Simulation summary

r2SCAN gives trigonal Cu3Ni4Ti2 (#164) a CIE 1976 lightness of 81, an a* value of -2, a CIELAB b* of 3 and a CIE 1976 a,b chroma of 4.
r2SCAN+SOC gives iodine incorporated on the sulfur sublattice (2-fold site) in monoclinic AlInS2 (#12) (1 of 16 replaced) (remark: doubtful: it includes the strain energy of another functional's geometry) a ΔE_sub of 1.1 eV.
HSE06 gives the complex formed by chlorine incorporated on the carbon sublattice and titanium incorporated on the silicon sublattice in 4H-silicon carbide (#186) a (0/-1) charge transition level above the VBM of 2.97 eV and a (0/-1) charge transition level below the CBM of 0.17 eV.
r2SCAN+rVV10 gives FrPH2 (Pmmn) an electric field gradient (EFG) Vzz at francium nuclei of -5.13 ×10²¹ V/m², an asymmetry parameter η of the Fr EFG tensor of 0.06, an electric field gradient (EFG) Vzz at phosphorus nuclei of -12.4 ×10²¹ V/m², an asymmetry parameter η of the P EFG tensor of 0.80, an electric field gradient (EFG) Vzz at hydrogen nuclei of 1.77 ×10²¹ V/m² and an asymmetry parameter η of the H EFG tensor of 0.17.
r2SCAN predicts that tetragonal B2Fe5MoTi2 (#127) has an average Bader charge of Ti of 1.49 e, an average Bader charge of Mo of 0.31 e, an average Bader charge of Fe of -0.38 e and an average Bader charge of B of -0.70 e.
r2SCAN predicts that α-zinc phosphate (for T = 300 K) has a κ_lat (a axis) of 2.6 W/(m·K), a κL along b of 2.6 W/(m·K) and a c-axis lattice thermal conductivity of 1.8 W/(m·K).
r2SCAN gives rhombohedral Gd6MoO12 (#148) (remark: without LO-TO splitting) a top zone-centre optical mode of 747 1/cm.
r2SCAN predicts that K3LuF6 (C2/m) has a CB effective mass me* at 9° from the a* direction of 0.57 m₀, a b-axis electron effective mass of 0.58 m₀ and an electron m* at 9° relative to the c axis of 0.61 m₀.
r2SCAN gives hexagonal CuGe2La2Pt (#187) a Cu quadrupolar coupling magnitude of 33.4 MHz and a highest zero-field quadrupole resonance frequency of the Cu nuclei of 16.7 MHz.
HSE06 predicts that the (111) surface of Na3In(PO4)2 (C2/m) (ending in half a plane of Na over O, from the bulk band edges) has a surface ionization energy of 7.2 eV.
HSE06 gives monoclinic F5NaPa (#15) a magnitude of the largest Pa magnetic moment within atomic spheres of 0.77 μB.
r2SCAN+rVV10 predicts that triclinic C14H40Si6 (#2) has a hull distance of 52 meV atom⁻¹, a crystal binding energy relative to isolated atoms of 4.04 eV atom⁻¹ and a density ρ of 1.14 g/cm3.
r2SCAN predicts that trigonal O5Rb3Ru (#152) has a m* of holes parallel to the (001) plane of 46 m₀.
r2SCANh predicts that orthorhombic F2O3WZn (#51) (NM calculation) has a V/N of 14 Å³ per atom.
rVV10 predicts that Li2HOCl (P4mm) has a CBM effective mass of 0.50 m₀.
PET-MAD-S 1.6 (machine-learned potential) gives SrThCl6 (R-3) a V/N of 33 Å³ per atom.